Computed values

PET-OMat-S (machine-learned potential) gives ordered Zr0.5Ti0.5N (No. 187) a volume of the unit cell of 43.65 Å³ and a number of atoms in the cell of 4.
hybrid DFT (HSE06) predicts that ordered Cd0.125Hg0.5Zn0.375Te (No. 160) has a unit cell volume (hexagonal axes) of 1581 Å³ and a number of atoms in the cell of 48.
r²SCAN+rVV10 gives Ba2ZrSnO6 (No. 225) a unit cell volume (Z = 4) of 573.2 Å³.
rev-vdW-DF2 gives Cs4Sn4Br5Cl7 (No. 6) a volume of the unit cell of 695.9 Å³ and a number of formula units Z of 1.
DFT (r2SCAN) gives TbV4Fe8 (No. 139) a unit cell volume (Z = 2) of 352.3 Å³ and a volume per atom of 13.55 Å³.
PET-MAD-S 1.6 (machine-learned potential) gives Zr2Ga3 (Cmcm) a cell volume V (20 atoms) of 366.6 Å³.
MACE-MPA-0 (machine-learned potential) gives RbHg4P3 (No. 166) a unit cell volume (hexagonal axes, Z = 3) of 653.0 Å³ and a volume per atom of 27.21 Å³.
r²SCAN+D3(BJ) predicts that Mo3ReS8 (No. 187) has a cell volume V of 213.9 Å³, a number of formula units Z of 1 and a volume per atom of 17.83 Å³.